DFT results

In₄Li₃Y (space group No. 42) (spin-orbit: if heavy) was studied in r2SCAN with the coupling to phonons, where its Sommerfeld coefficient γ in r2SCAN, with any correction for spin-orbit coupling equals 11.54 mJ/(mol K²).
Within Eliashberg theory (on r2SCAN's linear response, with PBEsol's spin-orbit correction), PaPd12In3 (space group P4/mmm) is found to have a Sommerfeld coefficient γ in r2SCAN, with any correction for spin-orbit coupling of 13.58 mJ/(mol K²), a superconducting temperature by anisotropic Eliashberg theory in r2SCAN, with any correction for spin-orbit coupling of 0.0 K, an electron-phonon coupling λ of 0.15, a superconducting temperature by isotropic Eliashberg theory of 0.0 K, a product of λ and the phonons' mean square energy in r2SCAN, with any correction for spin-orbit coupling of 27 meV² and a logarithmic mean energy of the phonons that couple in r2SCAN, with any correction for spin-orbit coupling of 11.5 meV.
Within r2SCAN with the coupling to phonons, ScNb₂MoC₃H (space group No. 160) (spin-orbit: if heavy) is found to have a Sommerfeld coefficient γ in r2SCAN, with any correction for spin-orbit coupling of 9.94 mJ/(mol K²).